{"formula": "Ti3PdO", "sg": "Pm-3m", "xc": "r²SCAN", "energy of formation [eV/atom]": -1.4}
{"formula": "InAl4AsSb4", "sg": "R3m", "xc": "PBEsol", "calculated band gap [eV]": 0.0}
{"formula": "HfSc3Ga4Sb4", "sg": "I4mm", "xc": "PBEsol", "energy of formation [eV/atom]": -0.5}
{"formula": "YCuOS", "sg": "P4/nmm", "case": "hole-type charge carriers", "xc": "HSE06 + spin-orbit coupling", "Seebeck coefficient at 600 K (doping 1e+18 per cm³) [μV/K]": 697, "Seebeck coefficient at 600 K (doping 1e+19 per cm³) [μV/K]": 498, "Seebeck coefficient at 600 K (doping 1e+20 per cm³) [μV/K]": 303, "Seebeck coefficient at 600 K (doping 1e+21 per cm³) [μV/K]": 127}